Calculated properties

| crystal | space group | measured | method | RPA cohesive energy [eV atom⁻¹] | RPA formation energy [eV atom⁻¹] |
|---|---|---|---|---|---|
| Ca3SbP | No. 221 | - | the RPA on formation and cohesion (on r2SCAN's orbitals) | 3.22 | -1.07 |
| Pd3S8 | No. 148 | - | the RPA on formation and cohesion (on r2SCAN's orbitals) | 3.13 | -0.17 |
| rocksalt barium telluride | - | cohesive energy = 707 kJ/mol (heats of formation), formation enthalpy = -269.6 kJ/mol | the RPA on formation and cohesion (on r2SCAN's orbitals) | 4.10 | -2.10 |